Computed values

Task: estimate the r2SCAN result for CaCu2O3 (space group Cmmm).
Answer: formation energy per atom -1.53 eV per atom

Q: What does r2SCAN give for K7N12Cl (space group R-3)?
A: The formation energy per atom is -0.37 eV per atom.

Task: estimate the HSE06 result for Zr3MoC4 (space group I4/mmm).
Answer: formation energy per atom -0.69 eV per atom

Q: What does r2SCAN+rVV10 give for Ca2CoSi (space group R3m)?
A: The formation energy per atom is -0.26 eV per atom.

Q: What does r2SCAN give for RhPdBi2 (space group P-3m1)?
A: The formation energy per atom is -0.23 eV per atom.

Q: What does PBEsol give for MgGaAlSe2TeS (space group P1) (P1 order with 50% unlike pairs)?
A: The formation energy per atom is -0.79 eV per atom.

Q: What does PBEsol give for InGaAlSb3 (space group C222_1)?
A: The formation energy per atom is -0.10 eV per atom.

Task: estimate the r2SCAN+rVV10 result for Rb2Nd2PaSe6 (space group C2/m).
Answer: formation energy per atom -1.91 eV per atom

Q: What does r2SCAN+rVV10 give for BaYSe2 (space group R3m)?
A: The formation energy per atom is -2.15 eV per atom.

Task: estimate the r2SCAN result for Sr2LiAuIn4 (space group Amm2).
Answer: formation energy per atom -0.53 eV per atom

Q: What does r2SCAN give for Ba3Sc2O6 (space group I4/mmm)?
A: The formation energy per atom is -3.33 eV per atom.

Task: estimate the r2SCAN result for ScNb5C5 (space group C2/m).
Answer: formation energy per atom -0.70 eV per atom

Q: What does r2SCAN give for RuCoSi (space group P4/nmm) (remark: doubtful: it includes the strain energy of another functional's geometry)?
A: The formation energy per atom is -0.33 eV per atom.

Task: estimate the r2SCAN result for La15Y4In (space group P4/mmm).
Answer: formation energy per atom -0.06 eV per atom

Q: What does r2SCAN give for La4NiB14 (space group P4/mnc)?
A: The formation energy per atom is -0.52 eV per atom.

Task: estimate the r2SCAN result for V2Si (space group Pnma).
Answer: formation energy per atom -0.49 eV per atom